First-principles data

CuPdSbS3 in P212121, S vacancy, site 4a at 0.22 0.13 0.91, in the growth that favours it most
functional: r²SCAN with HSE06 band edges
formation energy (EF = Eg/2): 1.44 eV

IrSb2 in P21/c
functional: DFT-r2SCAN
average static dielectric constant: 29.5
average polar optical phonon energy ħω_po: 23 meV
mean phonon energy: 19 meV

MoB4 in Immm
functional: DFT-PBEsol
average volume per atom: 8.4 Å3/atom

C8H5F3N2 in P3_2
functional: r²SCAN+rVV10
CBM effective mass: 6.80 m_e